Simulation summary

With r2SCAN+rVV10 with HSE06 band edges, we obtain for Se on As's site in Sr3Si2As4 (C2/c) (site 8f at 0.24 0.43 0.25, in the growth that favours it most) a defect formation energy at the valence band maximum (q = +1) of -0.12 eV, a defect formation energy at the valence band maximum (q = 0) of 1.35 eV and a defect formation energy at the valence band maximum (q = -1) of 3.14 eV. Calculations on Nd replacing Ag in AgCu$_2$PS$_4$ (Pmn2$_1$) with r2SCAN with HSE06 band edges (remark: further charges may be stable; 4f levels left out) yield a (2+/0) transition level above the valence band of 1.16 eV and a (2+/0) transition level below the conduction band of 1.26 eV. With r2SCAN with HSE06 band edges, we obtain for Si on P's site in KSi2P3 (C2/c) (site 8f at 0.13 0.19 0.32, in the growth that favours it most) a defect formation energy at the valence band maximum (q = +1) of 0.94 eV, a defect formation energy at the valence band maximum (q = 0) of 1.26 eV and a defect formation energy at the valence band maximum (q = -1) of 2.29 eV. With r2SCAN+rVV10, we obtain for C26H24Br2CuN4O8 (P-1) a magnetic moment at the Cu site of 0.67 μB. With r2SCAN, we obtain for trigonal Li2ZrF6 a low-frequency dielectric constant of 9.1. Calculations on C12H18N2O4 (P21) with r2SCAN+rVV10 yield an average QTAIM atomic volume of C of 7.6 Å³, an average QTAIM atomic volume of H of 6.3 Å³, an average QTAIM atomic volume of O of 15.7 Å³ and an average QTAIM atomic volume of N of 11.3 Å³. Calculations on ordered Mg0.5Cd0.5Sb(100) (P212121) with r2SCAN yield a specific surface energy of 0.46 J m-2. Calculations on rocksalt CaTe (Fm-3m) with r2SCAN+rVV10 yield a mean Bader charge on calcium atoms of 1.48 e and a mean Bader charge on tellurium atoms of -1.48 e. Calculations on Ba2ZnSeO6 (Fm-3m) with r2SCAN yield a cell volume per atom of 12.7 Å3/atom. Calculations on silicon incorporated on the boron sublattice (Si_B) in YB3O6 (Ibam) (site 8j at 0.12 0.31 0) with r2SCAN with HSE06 band edges yield a (+/−) transition level above the valence band of 4.47 eV and a (+/−) transition level below the conduction band of 2.46 eV. With PBEsol, we obtain for Cd2HgZnTe4 (Amm2) a lowest zone-centre optic mode frequency (negative when imaginary) of 19.61 cm-1, an orientation-averaged phonon thermal conductivity at 300 K of 1.981 W m⁻¹ K⁻¹ and a mean phonon thermal conductivity κ_ph at 300 K, excluding phonon-isotope scattering of 1.997 W m⁻¹ K⁻¹. With r2SCAN, we obtain for Ag3In (I4/mmm) a bulk modulus B of 92 GPa. With r2SCAN, we obtain for FrTaTeO6 (P312) a r²SCAN energy gap without spin-orbit interaction of 2.68 eV. With HSE06, we obtain for BiScO3(10-10) (R3c) (top layer O, then BiSc, from the bulk band edges) an E_vac − E_CBM of 2.13 eV. Calculations on RhIrPt2 (I-4m2) with r2SCAN yield a Rh 4d PDOS at E_F (states/eV/Rh atom) of 1.52, an Ir 5d PDOS at E_F (states/eV/Ir atom) of 1.45 and a Pt 5d PDOS at E_F (states/eV/Pt atom) of 0.92. With r2SCAN+rVV10, we obtain for C24H16CuF6O4 (P-1) a DOS effective mass m_d* of the conduction band of 16 m0, an effective conduction band density of states (300 K) of 1.7e+21 cm⁻³, a separation between the lowest conduction band and the next one of the same spin of 0.39 eV, a separation between the spin-up and spin-down conduction band minima of 0.34 eV, a hole effective mass of 37 m0 and a hole DOS effective mass of 7.2 m0.